Computed values

Crystal  Symmetry  Functional  Remark  κph anisotropy (most conductive over least conductive direction) at T = 300 K in r2SCAN  Lattice thermal conductivity along the least conductive direction at 300 K (r2SCAN) [W m⁻¹ K⁻¹]  r2SCAN BTE lattice thermal conductivity at 300 K, averaged over x, y and z [W m⁻¹ K⁻¹]
Gd₂Cl₃ (gadolinium sesquichloride)  C2/m  Boltzmann equation in r2SCAN  without scattering by spins  4  1.21  2.93